Calculated properties

We ran r2SCAN meta-GGA on Tb2OS2 [#14] (temperature: 300 K) and found that its upper cut-off frequency enclosing 50% of the integrated spectral thermal conductivity κ(ω) is 44 1/cm and its upper cut-off frequency enclosing 90% of the integrated spectral thermal conductivity κ(ω) is 131 1/cm.